Calculated properties

compound  symmetry  case  functional  remark  result
matlockite-type neodymium oxychloride  -  Se_Cl  r²SCAN with HSE06 band edges  4f levels left out  transition level above valence band (0/-1) 2.01 eV; transition level below conduction band (0/-1) 4.06 eV
HP2-silicon disulfide  -  S_i  DFT-HSE06  -  transition level above valence band (+1/0) 0.52 eV; transition level below conduction band (+1/0) 3.34 eV; transition level above valence band (0/-2) 3.48 eV; transition level below conduction band (0/-2) 0.38 eV
zirconium-aluminum-oxygen glass (18.2 at.% Zr, 18.2 at.% Al and 63.6 at.% O)  -  Cl_i, site-averaged  DFT-r2SCAN  the same calculation in HSE06 failed its lab check; a learned potential made the glass  transition level above valence band (+1/0) 0.96 eV; transition level above valence band (0/-1) 0.50 eV; transition level above valence band (+1/-1) 0.73 eV
ordered In0.5Ga0.5N  Pmc2_1  Ga_i  r²SCAN with HSE06 band edges  further charges may be stable  transition level above valence band (+3/+2) 1.49 eV; transition level below conduction band (+3/+2) 0.10 eV; transition level above valence band (+2/+1) 1.54 eV; transition level below conduction band (+2/+1) 0.05 eV; transition level above valence band (+1/0) 1.57 eV; transition level below conduction band (+1/0) 0.01 eV
CsBiF6  R-3  interstitial H  DFT-HSE06  -  transition level above valence band (+1/0) 3.58 eV; transition level below conduction band (+1/0) 1.82 eV; transition level above valence band (0/-1) 4.59 eV; transition level below conduction band (0/-1) 0.80 eV
BaZn(BO3)F  P-6  Ho_Ba  DFT-HSE06  4f levels left out  transition level above valence band (+1/-1) 4.63 eV; transition level below conduction band (+1/-1) 0.84 eV
Bi2O2(TeO3)  Aem2  Te vacancy  DFT-HSE06  further charges may be stable  transition level above valence band (+2/+1) 1.26 eV; transition level below conduction band (+2/+1) 1.88 eV; transition level above valence band (+1/-1) 1.54 eV; transition level below conduction band (+1/-1) 1.60 eV; transition level above valence band (-1/-4) 1.70 eV; transition level below conduction band (-1/-4) 1.44 eV
low-temperature monoclinic barium bismuthate  P2_1/c  V_Bi, 2d position, fractional coordinates 0.5, 0, 0.5  r²SCAN with HSE06 band edges  further charges may be stable  transition level above valence band (+3/+1) 0.44 eV; transition level below conduction band (+3/+1) 0.26 eV; transition level above valence band (+1/0) 0.70 eV; transition level below conduction band (+1/0) 0.00 eV
Sr2Zn2O2SeS  P3m1  Pr_Sr, 1a site at (0, 0, 0)  DFT-HSE06  4f levels left out  transition level above valence band (+1/0) 3.07 eV; transition level below conduction band (+1/0) 0.03 eV
Ge(SO3)2  P2_1/c  V_O, Wyckoff 4e, x = 0.28, y = 0.17, z = 0.97  r²SCAN with HSE06 band edges  -  transition level above valence band (-1/-2) 4.30 eV; transition level below conduction band (-1/-2) 0.77 eV
Sc6WO12  R-3  Sc_W  DD-RSH-CAM  -  transition level above valence band (+1/0) 1.96 eV; transition level below conduction band (+1/0) 3.69 eV
AlGeP  P3m1  O_P, 1c position, (x, y, z) = (2/3, 1/3, 0.41)  r²SCAN with HSE06 band edges  -  transition level above valence band (0/-1) 0.47 eV; transition level below conduction band (0/-1) 0.82 eV
TlTaS3  Pnma  S_i  r²SCAN with HSE06 band edges  further charges may be stable  transition level above valence band (+4/+3) 0.39 eV; transition level below conduction band (+4/+3) 0.71 eV; transition level above valence band (+3/+2) 0.41 eV; transition level below conduction band (+3/+2) 0.68 eV; transition level above valence band (+2/0) 0.76 eV; transition level below conduction band (+2/0) 0.34 eV
CuP10  P-1  C_P, 2i position, fractional coordinates 0.17, 0.13, 0.01  r²SCAN+rVV10 with HSE06 band edges  -  transition level above valence band (0/-1) 0.30 eV; transition level below conduction band (0/-1) 1.38 eV
rutile tin dioxide  P4_2/mnm  Ga_Sn  DFT-r2SCAN  -  transition level above valence band (0/-1) 0.15 eV
NH4CsF2  Pnma  V_H, on the 8d position, fractional coordinates 0.17, 0.55, 0.44  DFT-HSE06  further charges may be stable  transition level above valence band (+1/-1) 3.20 eV; transition level below conduction band (+1/-1) 4.52 eV